Calculated properties

Task: estimate the r2SCAN meta-GGA result for orthorhombic ScZr5 (Cmmm, No. 65).
Answer: Sc 3d PDOS per atom integrated over occupied states 1.7, normalized first moment of the occupied Sc 3d projected density of states about EF -1.20 eV, Zr 4d PDOS per atom integrated over occupied states 3.1 and normalized first moment of the occupied Zr 4d projected density of states about EF -1.34 eV

Task: estimate the r2SCAN meta-GGA result for NbFe3Al2 (C2/m).
Answer: Nb 4d PDOS per atom integrated over occupied states 4.4, normalized first moment of the occupied Nb 4d projected density of states about EF -2.69 eV, Fe 3d PDOS per atom integrated over occupied states 6.9, normalized first moment of the occupied Fe 3d projected density of states about EF -2.22 eV, Al 3p PDOS per atom integrated over occupied states 2.5 and normalized first moment of the occupied Al 3p projected density of states about EF -3.57 eV

Task: estimate the r2SCAN meta-GGA result for orthorhombic Al3Ni2Y5 (Cmcm, No. 63).
Answer: Y 4d PDOS per atom integrated over occupied states 2.0, normalized first moment of the occupied Y 4d projected density of states about EF -1.64 eV, Ni 3d PDOS per atom integrated over occupied states 8.9, normalized first moment of the occupied Ni 3d projected density of states about EF -2.12 eV, Al 3p PDOS per atom integrated over occupied states 2.5 and normalized first moment of the occupied Al 3p projected density of states about EF -1.98 eV

Task: estimate the r²SCAN+rVV10 result for trigonal H2O6P2U (P-3m1, No. 164).
Answer: P 3p PDOS per atom integrated over occupied states 1.4, barycentre of the filled part of the P 3p band referenced to the valence band edge Ev -7.65 eV, O 2p PDOS per atom integrated over occupied states 4.9 and barycentre of the filled part of the O 2p band referenced to the valence band edge Ev -5.08 eV

Task: estimate the r2SCAN meta-GGA result for Sr3LaAu4 (Im-3m).
Answer: La 5d PDOS per atom integrated over occupied states 2.6, normalized first moment of the occupied La 5d projected density of states about EF -2.17 eV, La 4f PDOS per atom integrated over occupied states 0.2, normalized first moment of the occupied La 4f projected density of states about EF -2.18 eV, Au 5d PDOS per atom integrated over occupied states 9.8 and normalized first moment of the occupied Au 5d projected density of states about EF -4.68 eV

Task: estimate the r2SCAN meta-GGA result for orthorhombic CaO3Pd (Pnma, No. 62).
Answer: Pd 4d PDOS per atom integrated over occupied states 7.9, barycentre of the filled part of the Pd 4d band referenced to the valence band edge Ev -3.83 eV, O 2p PDOS per atom integrated over occupied states 5.0 and barycentre of the filled part of the O 2p band referenced to the valence band edge Ev -2.58 eV

Task: estimate the r2SCAN meta-GGA result for monoclinic BiP2S6Tl (P21, No. 4).
Answer: Tl 6s PDOS per atom integrated over occupied states 2.0, barycentre of the filled part of the Tl 6s band referenced to the valence band edge Ev -3.59 eV, Tl 6p PDOS per atom integrated over occupied states 0.8, Bi 6s PDOS per atom integrated over occupied states 2.0, barycentre of the filled part of the Bi 6s band referenced to the valence band edge Ev -10.15 eV and Bi 6p PDOS per atom integrated over occupied states 2.1

Task: estimate the r²SCAN+rVV10 result for K2Ga2Se3 (C2/m).
Answer: K 3p PDOS per atom integrated over occupied states 6.0, barycentre of the filled part of the K 3p band referenced to the valence band edge Ev -13.86 eV, Ga 4s PDOS per atom integrated over occupied states 1.1, barycentre of the filled part of the Ga 4s band referenced to the valence band edge Ev -6.45 eV, Ga 4p PDOS per atom integrated over occupied states 1.8 and Se 4p PDOS per atom integrated over occupied states 4.8

Task: estimate the r²SCAN+rVV10 result for orthorhombic C6H3N5O6 (Pca21, No. 29).
Answer: N 2p PDOS per atom integrated over occupied states 2.3 and barycentre of the filled part of the N 2p band referenced to the valence band edge Ev -7.85 eV

Q: What does r2SCAN meta-GGA give for monoclinic BEu2Os2Si2 (C2/m, No. 12)?
A: The Eu 5d PDOS per atom integrated over occupied states is 1.7, the normalized first moment of the occupied Eu 5d projected density of states about EF is -3.06 eV, the Eu 4f PDOS per atom integrated over occupied states is 6.7, the normalized first moment of the occupied Eu 4f projected density of states about EF is -0.37 eV, the Os 5d PDOS per atom integrated over occupied states is 7.1 and the normalized first moment of the occupied Os 5d projected density of states about EF is -2.86 eV.

Q: What does r²SCAN+U give for monoclinic AgCrF4 (P21/c, No. 14)?
A: The Ag 4d PDOS per atom integrated over occupied states is 9.9, the barycentre of the filled part of the Ag 4d band referenced to the valence band edge Ev is -1.29 eV, the Cr 3d PDOS per atom integrated over occupied states is 3.8, the barycentre of the filled part of the Cr 3d band referenced to the valence band edge Ev is -3.24 eV, the F 2p PDOS per atom integrated over occupied states is 5.6 and the barycentre of the filled part of the F 2p band referenced to the valence band edge Ev is -4.89 eV.

Task: estimate the r2SCAN meta-GGA result for orthorhombic LaO4Sc2 (Cmcm, No. 63).
Answer: O 2p PDOS per atom integrated over occupied states 4.9 and normalized first moment of the occupied O 2p projected density of states about EF -6.28 eV

Task: estimate the r2SCAN meta-GGA result for monoclinic CNb3Te3 (P21/m, No. 11).
Answer: Nb 4d PDOS per atom integrated over occupied states 4.2, normalized first moment of the occupied Nb 4d projected density of states about EF -3.04 eV, C 2p PDOS per atom integrated over occupied states 3.2, normalized first moment of the occupied C 2p projected density of states about EF -4.56 eV, Te 5s PDOS per atom integrated over occupied states 1.8 and normalized first moment of the occupied Te 5s projected density of states about EF -11.66 eV

Task: estimate the r²SCAN+U result for triclinic Co3O8Te (P1, No. 1).
Answer: Co 3d PDOS per atom integrated over occupied states 7.1, barycentre of the filled part of the Co 3d band referenced to the valence band edge Ev -3.09 eV, Te 5s PDOS per atom integrated over occupied states 0.7, barycentre of the filled part of the Te 5s band referenced to the valence band edge Ev -10.65 eV, Te 5p PDOS per atom integrated over occupied states 1.2 and barycentre of the filled part of the Te 5p band referenced to the valence band edge Ev -6.66 eV

Task: estimate the r²SCAN+rVV10 result for orthorhombic CaMnPbSe3 (Cmcm, No. 63).
Answer: Pb 6s PDOS per atom integrated over occupied states 2.0, barycentre of the filled part of the Pb 6s band referenced to the valence band edge Ev -7.29 eV, Pb 6p PDOS per atom integrated over occupied states 1.5, Mn 3d PDOS per atom integrated over occupied states 5.4, barycentre of the filled part of the Mn 3d band referenced to the valence band edge Ev -2.47 eV and Se 4p PDOS per atom integrated over occupied states 5.0

Q: What does r2SCAN meta-GGA give for orthorhombic CaO4Y2 (Pnma, No. 62)?
A: The Y 4d PDOS per atom integrated over occupied states is 1.2, the barycentre of the filled part of the Y 4d band referenced to the valence band edge Ev is -2.06 eV, the O 2p PDOS per atom integrated over occupied states is 5.0 and the barycentre of the filled part of the O 2p band referenced to the valence band edge Ev is -1.45 eV.